{"compound": "NaC2N3", "space_group": "P21/c, No. 14", "method": "r2SCAN shifted to the HSE06 gap", "onset of direct absorption at 1 per μm [eV]": 4.80, "calculated onset above band gap [eV]": 0.02, "onset of direct absorption at 10 per μm [eV]": 5.05, "direct absorption at 589 nm [per μm]": 0.00, "efficiency of an ideal solar cell 0.5 μm thick by direct absorption [%]": 0.0}
{"compound": "C16H12FNO2S", "space_group": "P-1, No. 2", "method": "r2SCAN+rVV10 shifted to the HSE06 gap", "onset of direct absorption at 1 per μm [eV]": 4.19, "calculated onset above band gap [eV]": 0.02, "onset of direct absorption at 10 per μm [eV]": 4.20, "direct absorption at 589 nm [per μm]": 0.00, "efficiency of an ideal solar cell 0.5 μm thick by direct absorption [%]": 0.0}
{"compound": "KAsBrF3", "space_group": "P-1, No. 2", "method": "r2SCAN shifted to the HSE06 gap", "onset of direct absorption at 1 per μm [eV]": 5.21, "calculated onset above band gap [eV]": 0.10, "onset of direct absorption at 10 per μm [eV]": 5.30, "direct absorption at 589 nm [per μm]": 0.00, "efficiency of an ideal solar cell 0.5 μm thick by direct absorption [%]": 0.0}
{"compound": "Pb4(BO3)2(SO4)", "space_group": "P21/c", "method": "r2SCAN shifted to the HSE06 gap", "onset of direct absorption at 1 per μm [eV]": 4.51, "calculated onset above band gap [eV]": 0.30, "onset of direct absorption at 10 per μm [eV]": 5.02, "direct absorption at 589 nm [per μm]": 0.00, "efficiency of an ideal solar cell 0.5 μm thick by direct absorption [%]": 0.0}